- Ta4Nb4MnFe in Cmmm, +2.4% uniaxial strain along [010], other dimensions held: DFT (r2SCAN) lowest ω_opt(Γ) (< 0 if imaginary) 77.23 1/cm
- yttrium copper silicide (YCu4Si2) in Cmmm: DFT (r2SCAN) bulk elastic modulus 131 GPa
- FeNi5 in Cmmm: PBEsol+DMFT maximum long-time d-shell magnetic moment in the paramagnetic phase 2.533 Bohr magnetons, largest instantaneous d-shell moment m_inst 2.756 Bohr magnetons
- lithium silver palladium fluoride (LiAgPd2F8) in Cmmm: DFT (r2SCAN) net spin moment 0.0 μ_B/atom
- indium aluminum oxide (InAlO3) in Pna21: hybrid DFT (HSE06) net spin moment 0.0 μ_B/atom
- Ti3Pt in Pm-3n, +1.5% shear strain between [001] and [110]: PET-OMat-S (machine-learned potential) (remark: without LO-TO splitting) highest-frequency Γ mode without LO–TO splitting 327 1/cm
- strontium platinum oxide (Sr2PtO4) in Cmmm: DFT (LDA) (remark: doubtful: it includes the strain energy of another functional's geometry) E_form -2.2 eV/atom
- intermetallic SrCaSn in Pnma: r2SCAN with spin–orbit coupling (remark: The undoped crystal's own electrons and holes change the coefficient by 10 μV/K or more up to 10¹⁸ per cm³ at 600 K and up to 10¹⁹ at 900 K, and the second set's often at heavier doping and lower temperature too. Those values, of which some even have their sign reversed, hang on the gap, and on giving electrons and holes the same relaxation time. r2SCAN usually makes a gap too narrow. HSE06 gives these bands a gap of 0.64 eV) S (undoped, τ ∝ 1/DOS, 300 K) -825 μV/K, S (undoped, τ ∝ 1/DOS, 600 K) -448 μV/K, S (undoped, τ ∝ 1/DOS, 900 K) -303 μV/K
- Sc6WO12 in R-3, O vacancy, site 18f at 0.02 0.22 0.39, in the growth that favours it most: r2SCAN with HSE06 band edges (remark: further charges may be stable) formation energy (charge +2, Fermi level at VBM) -4.89 eV, formation energy (charge +1, Fermi level at VBM) -1.15 eV
- Ag1 In3 P2 Se2 in P-4m2: r2SCAN+rVV10 percent a-axis strain at 1% volumetric strain 0.34, axial strain ε_c (%) at a volume strain of 1% 0.33
- calcium cobalt germanide (CaCo4Ge6) in I-42m: DFT (r2SCAN) real dielectric function ε_1(633 nm) 19, imaginary part of the relative permittivity at 633 nm 22
- Ca1 Lu1 Mg1 O6 W1 in Cm: SevenNet-0 (machine-learned potential) lowest ω_opt(Γ) (< 0 if imaginary) 94.78 1/cm